{"compound": "CoMg2Cs3H9", "space_group": "C2/m", "method": "r²SCAN", "volume [Å^3/atom]": 16}
{"compound": "Co3Mn2TaSb3", "space_group": "Imm2", "method": "r²SCAN", "volume [Å^3/atom]": 17}
{"compound": "Rb2Eu(CO3)2", "space_group": "R-3m", "method": "r²SCAN", "volume [Å^3/atom]": 16}
{"compound": "ZnV4S8", "space_group": "F-43m", "method": "r²SCAN", "volume [Å^3/atom]": 18}